Simulation summary

Task: estimate the DFT-r2SCAN result for η-AuSn4 in Ccce, no. 68.
Answer: unit-cell volume (20 atoms) 510.7 Å³

Task: estimate the SevenNet-l3i5 (machine-learned potential) result for Au2 Ca1 S4 Zr1 in Pc, no. 7.
Answer: unit-cell volume 379.6 Å³, number of atoms in the cell 16 and volume per atom 23.72 Å³

Task: estimate the DFT-r2SCAN result for Ca5 O1 Sn3 in I4/mcm, no. 140.
Answer: unit-cell volume 1012 Å³ and number of formula units Z 4

Q: What does DFT-PBEsol give for Sn4S3Se in I4/mmm?
A: The unit-cell volume (16 atoms) is 388.2 Å³.

Q: What does r2SCAN+D3(BJ) give for K3AuI2 in I4/mmm?
A: The unit-cell volume is 491.7 Å³, the number of atoms in the cell is 12 and the volume per atom is 40.97 Å³.

Task: estimate the DFT-r2SCAN result for Bi1 Cs1 F6 in R-3, no. 148.
Answer: unit-cell volume (hexagonal axes, 24 atoms) 448.8 Å³

Q: What does optB88-vdW give for SrCd2F6 in P-31m?
A: The unit-cell volume (Z = 1) is 151.5 Å³.

Q: What does DFT-PBE give for Ge1 Pd4 Si1 in P-6m2, no. 187?
A: The unit-cell volume is 89.21 Å³ and the number of formula units Z is 1.

Q: What does r2SCAN+rVV10 give for ordered ZnGe0.5Si0.5N2 in Pc, no. 7?
A: The unit-cell volume is 171.7 Å³, the number of atoms in the cell is 16 and the volume per atom is 10.73 Å³.

Q: What does DFT-r2SCAN give for PbPdO2 in Imma?
A: The unit-cell volume is 242.6 Å³ and the number of atoms in the cell is 16.

Task: estimate the DFT-r2SCAN result for Cd1 Mn2 Ti3 in P4/mmm, no. 123.
Answer: unit-cell volume (6 atoms) 89.94 Å³

Task: estimate the PET-OMat-S (machine-learned potential) result for Ga1 N2 Y1 in R3m, no. 160.
Answer: unit-cell volume (hexagonal axes) 361.6 Å³, number of atoms in the cell 24 and volume per atom 15.07 Å³